Q: What does r2SCAN+DMFT at 600 K with a fixed double counting, paramagnetic give for Fe3MnTi2 (R-3m, No. 166) (double counting: fixed, kelvin: 600)?
A: The DMFT-calculated electronic gap of the paramagnet is 0.0 eV.

Q: What does r2SCAN+DMFT at 600 K with a fixed double counting, paramagnetic give for Al7Co2Fe5 (P2/m, No. 10) (double counting: fixed, bands: r2scan, kelvin: 600)?
A: The DMFT-calculated electronic gap of the paramagnet is 0.0 eV, the largest persistent on-site moment along one axis in the paramagnetic DMFT solution is 0.80 Bohr magnetons and the largest instantaneous local magnetic moment along one axis from DMFT is 1.76 Bohr magnetons.

Q: What does PBEsol+DMFT at 600 K with a fixed double counting, paramagnetic give for GaCr2Ti (Fm-3m, No. 225) (double counting: fixed, bands: pbesol, kelvin: 600)?
A: The DMFT-calculated electronic gap of the paramagnet is 0.0 eV, the largest persistent on-site moment along one axis in the paramagnetic DMFT solution is 1.99 Bohr magnetons and the largest instantaneous local magnetic moment along one axis from DMFT is 2.75 Bohr magnetons.

Q: What does PBEsol+DMFT at 600 K with a fixed double counting, paramagnetic give for BeCo2 (I4/mcm, No. 140) (double counting: fixed, bands: pbesol, kelvin: 600)?
A: The DMFT-calculated electronic gap of the paramagnet is 0.0 eV, the DMFT mass enhancement is 1.95, the γ per formula unit (DMFT) is 50.4 mJ/(mol K²), the largest persistent on-site moment along one axis in the paramagnetic DMFT solution is 0.60 Bohr magnetons and the largest instantaneous local magnetic moment along one axis from DMFT is 1.48 Bohr magnetons.

Q: What does PBEsol+DMFT at 600 K with a fixed double counting, paramagnetic give for Fe9Al13Ge2 (C2/m) (double counting: fixed, bands: pbesol, kelvin: 600)?
A: The DMFT-calculated electronic gap of the paramagnet is 0.0 eV, the DMFT mass enhancement is 1.28, the γ per formula unit (DMFT) is 15.0 mJ/(mol K²), the largest persistent on-site moment along one axis in the paramagnetic DMFT solution is 0.18 Bohr magnetons and the largest instantaneous local magnetic moment along one axis from DMFT is 1.65 Bohr magnetons.

Q: What does PBEsol+DMFT at 600 K with a fixed double counting, paramagnetic give for filled skutterudite SnCo4Sb12?
A: The DMFT-calculated electronic gap of the paramagnet is 0.0 eV, the DMFT mass enhancement is 1.13, the γ per formula unit (DMFT) is 14.8 mJ/(mol K²), the largest instantaneous local magnetic moment along one axis from DMFT is 1.33 Bohr magnetons and the largest persistent on-site moment along one axis in the paramagnetic DMFT solution is 0.10 Bohr magnetons.

Task: estimate the r2SCAN+DMFT at 600 K with a fixed double counting, paramagnetic result for kagome Sn2Fe3 (R-3m, No. 166).
Answer: DMFT-calculated electronic gap of the paramagnet 0.0 eV, largest instantaneous local magnetic moment along one axis from DMFT 2.26 Bohr magnetons and DMFT persistent local moment 1.64 Bohr magnetons

Q: What does PBEsol+DMFT at 600 K with a fixed double counting, paramagnetic give for TiZrAs2 (P63mc, No. 186)?
A: The DMFT-calculated electronic gap of the paramagnet is 0.0 eV, the DMFT mass enhancement is 1.16, the γ per formula unit (DMFT) is 4.6 mJ/(mol K²), the largest instantaneous local magnetic moment along one axis from DMFT is 1.62 Bohr magnetons and the largest persistent on-site moment along one axis in the paramagnetic DMFT solution is 0.17 Bohr magnetons.

Q: What does PBEsol+DMFT at 600 K with a fixed double counting, paramagnetic give for Mn4Nb2Si5 (Ibam, No. 72) (double counting: fixed, kelvin: 600)?
A: The DMFT-calculated electronic gap of the paramagnet is 0.0 eV, the DMFT mass enhancement is 2.30, the γ per formula unit (DMFT) is 80.2 mJ/(mol K²), the largest persistent on-site moment along one axis in the paramagnetic DMFT solution is 1.30 Bohr magnetons and the largest instantaneous local magnetic moment along one axis from DMFT is 2.31 Bohr magnetons.

Task: estimate the PBEsol+DMFT at 600 K with a fixed double counting, paramagnetic result for Lu6Co19Ru4 (F-43m) (double counting: fixed, kelvin: 600).
Answer: DMFT-calculated electronic gap of the paramagnet 0.0 eV, DMFT mass enhancement 1.90, γ per formula unit (DMFT) 337.6 mJ/(mol K²), largest persistent on-site moment along one axis in the paramagnetic DMFT solution 0.90 Bohr magnetons and largest instantaneous local magnetic moment along one axis from DMFT 1.68 Bohr magnetons

Q: What does PBEsol+DMFT at 600 K with a fixed double counting, paramagnetic give for NbCuTe2 (P21/m, No. 11)?
A: The DMFT-calculated electronic gap of the paramagnet is 0.0 eV, the DMFT mass enhancement is 1.08, the γ per formula unit (DMFT) is 3.9 mJ/(mol K²), the equal-time local moment from DMFT is 1.726 Bohr magnetons and the DMFT persistent local moment is 0.12 Bohr magnetons.

Task: estimate the r2SCAN+DMFT at 600 K with a fixed double counting, paramagnetic result for Mn11Nb2ZrHf5 (Pm, No. 6) (double counting: fixed, bands: r2scan, kelvin: 600).
Answer: DMFT-calculated electronic gap of the paramagnet 0.0 eV, largest persistent on-site moment along one axis in the paramagnetic DMFT solution 1.11 Bohr magnetons and largest instantaneous local magnetic moment along one axis from DMFT 2.35 Bohr magnetons

Task: estimate the PBEsol+DMFT at 600 K with a fixed double counting, paramagnetic result for IrMn3Sc2 (C2/m, No. 12).
Answer: DMFT-calculated electronic gap of the paramagnet 0.0 eV, largest instantaneous local magnetic moment along one axis from DMFT 3.01 Bohr magnetons and DMFT persistent local moment 2.48 Bohr magnetons

Task: estimate the r2SCAN+DMFT at 600 K with a fixed double counting, paramagnetic result for Mn12Ti12N5 (F-43m, No. 216) (double counting: fixed, bands: r2scan, kelvin: 600).
Answer: DMFT-calculated electronic gap of the paramagnet 0.0 eV, DMFT mass enhancement 1.42, γ per formula unit (DMFT) 79.4 mJ/(mol K²), largest persistent on-site moment along one axis in the paramagnetic DMFT solution 0.52 Bohr magnetons and largest instantaneous local magnetic moment along one axis from DMFT 2.03 Bohr magnetons

Task: estimate the r2SCAN+DMFT at 600 K with a fixed double counting, paramagnetic result for Sn3MoNb12 (Pmmm, No. 47).
Answer: DMFT-calculated electronic gap of the paramagnet 0.0 eV, DMFT mass enhancement 1.09, γ per formula unit (DMFT) 32.8 mJ/(mol K²), largest instantaneous local magnetic moment along one axis from DMFT 1.76 Bohr magnetons and largest persistent on-site moment along one axis in the paramagnetic DMFT solution 0.12 Bohr magnetons

Q: What does r2SCAN+DMFT at 600 K, paramagnetic give for Nb6CrO7 (R-3, No. 148) (double counting: following, bands: r2scan, kelvin: 600)?
A: The DMFT-calculated electronic gap of the paramagnet is 0.0 eV, the DMFT persistent local moment is 1.88 Bohr magnetons and the equal-time local moment from DMFT is 2.43 Bohr magnetons.

Q: What does PBEsol+DMFT at 600 K with a fixed double counting, paramagnetic give for AlNb3C (Cmcm, No. 63)?
A: The DMFT-calculated electronic gap of the paramagnet is 0.0 eV, the DMFT mass enhancement is 1.09, the γ per formula unit (DMFT) is 5.5 mJ/(mol K²), the equal-time local moment from DMFT is 1.713 Bohr magnetons and the DMFT persistent local moment is 0.09 Bohr magnetons.

Task: estimate the r2SCAN+DMFT at 600 K with a fixed double counting, paramagnetic result for Au2V5Nb (P-4m2, No. 115) (double counting: fixed, bands: r2scan, kelvin: 600).
Answer: DMFT-calculated electronic gap of the paramagnet 0.0 eV, DMFT mass enhancement 1.45, γ per formula unit (DMFT) 60.5 mJ/(mol K²), largest persistent on-site moment along one axis in the paramagnetic DMFT solution 0.53 Bohr magnetons and largest instantaneous local magnetic moment along one axis from DMFT 1.97 Bohr magnetons

Q: What does PBEsol+DMFT at 600 K with a fixed double counting, paramagnetic give for Ti3Si (I-42m, No. 121) (double counting: fixed, bands: pbesol, kelvin: 600)?
A: The DMFT-calculated electronic gap of the paramagnet is 0.0 eV, the DMFT mass enhancement is 1.23, the γ per formula unit (DMFT) is 15.6 mJ/(mol K²), the largest persistent on-site moment along one axis in the paramagnetic DMFT solution is 0.24 Bohr magnetons and the largest instantaneous local magnetic moment along one axis from DMFT is 1.67 Bohr magnetons.

Q: What does r2SCAN+DMFT at 600 K with a fixed double counting, paramagnetic give for Mn5C2 (C2/c, No. 15)?
A: The DMFT-calculated electronic gap of the paramagnet is 0.0 eV, the largest instantaneous local magnetic moment along one axis from DMFT is 2.58 Bohr magnetons and the largest persistent on-site moment along one axis in the paramagnetic DMFT solution is 1.64 Bohr magnetons.

Task: estimate the r2SCAN+DMFT at 600 K with a fixed double counting, paramagnetic result for Mn2TiScGe2 (P-62m, No. 189) (double counting: fixed, bands: r2scan, kelvin: 600).
Answer: DMFT-calculated electronic gap of the paramagnet 0.0 eV, DMFT persistent local moment 2.11 Bohr magnetons and equal-time local moment from DMFT 2.77 Bohr magnetons

Task: estimate the PBEsol+DMFT at 600 K with a fixed double counting, paramagnetic result for Pd6CoB3 (P63mc, No. 186) (double counting: fixed, bands: pbesol, kelvin: 600).
Answer: DMFT-calculated electronic gap of the paramagnet 0.0 eV, DMFT mass enhancement 1.50, γ per formula unit (DMFT) 13.1 mJ/(mol K²), largest persistent on-site moment along one axis in the paramagnetic DMFT solution 0.60 Bohr magnetons and largest instantaneous local magnetic moment along one axis from DMFT 1.55 Bohr magnetons

Q: What does r2SCAN+DMFT at 600 K with a fixed double counting, paramagnetic give for RuWTa2 (Fm-3m, No. 225)?
A: The DMFT-calculated electronic gap of the paramagnet is 0.0 eV, the DMFT mass enhancement is 1.02 and the DMFT persistent local moment is 0.03 Bohr magnetons.

Task: estimate the PBEsol+DMFT at 600 K with a fixed double counting, paramagnetic result for Fe13Si3 (Pm-3m, No. 221).
Answer: DMFT-calculated electronic gap of the paramagnet 0.0 eV, largest instantaneous local magnetic moment along one axis from DMFT 2.59 Bohr magnetons and largest persistent on-site moment along one axis in the paramagnetic DMFT solution 2.30 Bohr magnetons